Simulation summary

We ran r²SCAN + spin-orbit coupling on BaCuCrSe3 in Cmcm and found that its magnetic anisotropy energy density is 0.10 MJ/m³, its magnetic hardness parameter κ is 1.39, its theoretical (BH)_max is 13 kJ/m³ and its spin magnetization is 0.26 T.
When CrLi2O2 in Immm, no. 71 is calculated with r²SCAN + spin-orbit coupling, the magnetic anisotropy energy density is 0.83 MJ/m³ and the MCA energy is 0.26 meV per magnetic atom.
We ran r²SCAN + spin-orbit coupling on AgCrHfS4 in Cm, no. 8 and found that its magnetic anisotropy energy density is 0.016 MJ/m³ and its MCA energy is 0.014 meV per magnetic atom.
When FeCo6Ga in P-6m2 is calculated with r²SCAN + spin-orbit coupling, the magnetic anisotropy energy density is 1.68 MJ/m³, the MCA energy is 0.13 meV per magnetic atom, the anisotropy field is 2.5 T, the magnetic hardness parameter κ is 0.85, the theoretical (BH)_max is 581 kJ/m³ and the spin magnetization is 1.71 T.
When AuFeNNi2 in P4/mmm, no. 123 is calculated with r²SCAN + spin-orbit coupling, the magnetic anisotropy energy density is -3.64 MJ/m³ and the MCA energy is -1.3 meV per magnetic atom.
When Ni5Pt in Cm, no. 8 is calculated with r²SCAN + spin-orbit coupling, the magnetic anisotropy energy density is 0.80 MJ/m³, the MCA energy is 0.069 meV per magnetic atom, the anisotropy field is 2.9 T, the magnetic hardness parameter κ is 1.46, the theoretical (BH)_max is 95 kJ/m³ and the spin magnetization is 0.69 T.
When CHf2Mn2Si2 in C2/m, no. 12 is calculated with r²SCAN + spin-orbit coupling, the magnetic anisotropy energy density is 1.25 MJ/m³ and the MCA energy is 0.37 meV per magnetic atom.
When In3MnPt12 in P4/mmm, no. 123 is calculated with r²SCAN + spin-orbit coupling, the magnetic anisotropy energy density is -0.70 MJ/m³, the MCA energy is -1.1 meV per magnetic atom and the spin magnetization is 0.20 T.
We ran r²SCAN + spin-orbit coupling on Fe10YZr in Pmmm, no. 47 and found that its magnetic anisotropy energy density is 0.27 MJ/m³, its MCA energy is 0.029 meV per magnetic atom, its anisotropy field is 0.43 T, its magnetic hardness parameter κ is 0.37, its theoretical (BH)_max is 392 kJ/m³ and its spin magnetization is 1.58 T.
We ran r²SCAN + spin-orbit coupling on MgPd6Rh in P4/mmm, no. 123 and found that its magnetic anisotropy energy density is 0.75 MJ/m³, its MCA energy is 0.56 meV per magnetic atom, its anisotropy field is 7.0 T, its magnetic hardness parameter κ is 3.59, its theoretical (BH)_max is 15 kJ/m³ and its spin magnetization is 0.27 T.
We ran r²SCAN + spin-orbit coupling on MgMn3O8Ti in C2/m, no. 12 and found that its magnetic anisotropy energy density is 0.14 MJ/m³ and its MCA energy is 0.046 meV per magnetic atom.
We ran r²SCAN + spin-orbit coupling on Cr4LaN4 in I4/m, no. 87 and found that its magnetic anisotropy energy density is 0.89 MJ/m³ and its MCA energy is 0.14 meV per magnetic atom.
When Mn3S6Tl2 in C2/m, no. 12 is calculated with r²SCAN + spin-orbit coupling, the magnetic anisotropy energy density is 0.45 MJ/m³, the MCA energy is 0.23 meV per magnetic atom, the anisotropy field is 2.1 T, the magnetic hardness parameter κ is 1.41, the theoretical (BH)_max is 57 kJ/m³ and the spin magnetization is 0.53 T.
When FePdRh2 in R-3m, no. 166 is calculated with r²SCAN + spin-orbit coupling, the magnetic anisotropy energy density is 0.80 MJ/m³, the MCA energy is 0.28 meV per magnetic atom, the anisotropy field is 2.3 T, the magnetic hardness parameter κ is 1.15, the theoretical (BH)_max is 152 kJ/m³ and the spin magnetization is 0.87 T.
We ran r²SCAN + spin-orbit coupling on CGaMnMo in P63mc, no. 186 and found that its magnetic anisotropy energy density is -0.69 MJ/m³, its MCA energy is -0.21 meV per magnetic atom and its spin magnetization is 0.50 T.
We ran r²SCAN + spin-orbit coupling on C6H8FeKN3O10 in P2/c, no. 13 and found that its magnetic anisotropy energy density is 0.30 MJ/m³ and its MCA energy is 0.56 meV per magnetic atom.